Calculated properties

Q: What does r2SCAN meta-GGA give for Zn₉Ag₂Ca₃ [No. 71]?
A: The NN Zn–Zn separation is 2.57 angstrom, the dNN(Ag–Zn) is 2.67 angstrom and the dNN(Ca–Zn) is 3.06 angstrom.

Task: estimate the r2SCAN meta-GGA result for manganese metasilicate [No. 148] (+1.6% biaxial strain parallel to (0001)).
Answer: maximum atom-resolved spin moment 4.284 μB, E_strained − E_unstrained 7.129 meV per atom and average in-plane normal stress (+ tensile, − compressive) 7.432 GPa

Task: estimate the r2SCAN+rVV10 result for MnCd₂MgTe₄ [No. 25].
Answer: average volume per atom 33 Å3/atom

Task: estimate the r2SCAN meta-GGA result for Zn₄MgY₃ [No. 166].
Answer: ⟨ε2^inter⟩ (800–2500 nm) 29

Q: What does r2SCAN and HSE06 give for CuPtO2 [Pmna]?
A: The high-frequency relative permittivity is 6.55, the ionic contribution to the dielectric constant is 3.35, the n is 2.56, the birefringence is 0.176, the sub-gap reflectivity R is 0.192 and the electronic polarisability is 7.30 Å³ per formula unit.

Q: What does r2SCAN meta-GGA give for Nb4Ge3 [P-31m]?
A: The formation energy from the elements is -0.5 eV per atom.

Q: What does HSE06 hybrid DFT give for ZnCaBaSb₂ [No. 36]?
A: The calculated smallest valence-to-conduction band gap at the same k-point is 0.814 eV.

Task: estimate the r2SCAN meta-GGA result for Cr₃SiTe₃ [No. 166].
Answer: magnetization allowing for noncollinear spins 0.00 T and ΔE = E(FM) − E(lowest order, noncollinear included) 77 meV per magnetic atom

Q: What does HSE06 hybrid DFT give for Pd₈Pt₄Zr₃Hf [No. 139]?
A: The average volume per atom is 16 Å3/atom.

Task: estimate the r2SCAN+rVV10 result for the Ta₂O₅(110) (B-type pentoxide type)/Cr(110) interface (remark: this method failed a lab check: a work of adhesion's change between two substrates).
Answer: reversible work per unit area to separate the interface into two free surfaces 1.79 J m-2, work of adhesion (lesser of the work of separation and twice the metal surface energy) 1.79 J m-2 and wetting angle 115 °

Task: estimate the r2SCAN+rVV10 result for C15 Bi₂Cs.
Answer: elastic shear modulus 12.0 GPa, Young's modulus (Y) 32.1 GPa, transverse contraction ratio 0.34, ρ_calc 8.05 g/cm^3, bulk modulus under hydrostatic loading 32.6 GPa and universal anisotropy index A^U 0.12

Q: What does r2SCAN meta-GGA give for K₂Ga₂O₇B₂ [No. 150]?
A: The mn* parallel to the (001) plane is 0.54 m₀ and the me* along c is 0.49 m₀.

Task: estimate the r2SCAN meta-GGA result for amorphous Mo41B40W19 (remark: a learned potential made the glass; this method failed its lab check).
Answer: sum of electronic and vibrational thermal conductivities at room temperature 5.44 W/mK, electronic contribution to the thermal conductivity at room temperature 4.88 W/mK and phononic thermal conductivity kph at room temperature 0.56 W/mK

Q: What does HSE06 hybrid DFT give for Siᵢ in 2H-silicon carbide?
A: The transition level ε(4+/3+) measured from the VBM is 0.07 eV, the transition level ε(4+/3+) measured down from the CBM is 3.10 eV, the transition level ε(3+/2+) measured from the VBM is 0.89 eV, the transition level ε(3+/2+) measured down from the CBM is 2.27 eV, the transition level ε(2+/0) measured from the VBM is 2.39 eV and the transition level ε(2+/0) measured down from the CBM is 0.77 eV.

Task: estimate the DD-r2SCANH result for Be₂Si₂C₃ [No. 115].
Answer: calculated band gap 1.4 eV

Q: What does DFT (PBEsol) give for MgZn3S3Se [Amm2] (-3% biaxial strain in the (001) plane)?
A: The static εr is 9.

Task: estimate the r2SCAN+rVV10 with HSE06 band edges result for trigonal Nd₂O₂Se(0001) deposited on hexagonal MoSe₂(0001) (remark: 4f levels left out).
Answer: valence band offset Ev(Nd₂O₂Se) − Ev(MoSe₂) 0.313 eV and conduction band offset Ec(Nd₂O₂Se) − Ec(MoSe₂) 1.89 eV

Q: What does r2SCAN meta-GGA give for As_S (site 4 of 4) in Pt₅S₄Se₃Te₃ [No. 1] (1-in-8 replacement) (remark: doubtful: it includes the strain energy of another functional's geometry)?
A: The substitution energy E_sub is 0.3 eV.

Task: estimate the AM05 result for In₂AlGa₂As₅ [No. 160].
Answer: average volume per atom 25 Å3/atom

Q: What does r2SCAN meta-GGA give for WTaS₅ [No. 15] (at 3 gigapascals)?
A: The density of states within about 0.4 eV of the Fermi energy is 0.487 states/eV per atom.

Task: estimate the r2SCAN meta-GGA result for RhYAs [No. 11].
Answer: plasma frequency 2.46 eV, vF,rms 2.72 ×10⁵ m/s, resistivity–mean free path product (ρλ) 23.7 ×10⁻¹⁶ Ω m², smallest intraband plasma frequency 1.38 eV, maximum plasma frequency 3.70 eV and ρ0λ along the best axis 11.2 ×10⁻¹⁶ Ω m²

Q: What does r2SCAN meta-GGA give for BaSr3Zn4O8 [Pm]?
A: The static εr is 14.

Q: What does DFT (PBEsol) give for Hf₃Sc₂BP₃ [No. 193]?
A: The magnetic moment per atom is 0.0 μB/atom.

Task: estimate the r2SCAN meta-GGA result for Al₁₂Ga [No. 166].
Answer: elastic shear modulus 34 GPa and Young's modulus (Y) 89 GPa